First-principles data

When tetragonal Pt5Ni4Co (space group P4/mmm) is calculated with BEEF-vdW (remark: another spin order may be lower), the magnetic moment per formula unit is 6.19 μB.
When KHf2N3 (space group I4/mmm) is calculated with HSE06 hybrid DFT, the magnetic moment is 0.00 μB/formula unit.
When cubic LiAgSb (space group F-43m) is calculated with r2SCAN meta-GGA, the net moment per formula unit is 0.00 μB.
When YIrCoO6 (space group P312) is calculated with HSE06 hybrid DFT (remark: not the ground state), the net moment per formula unit is 3.00 μB.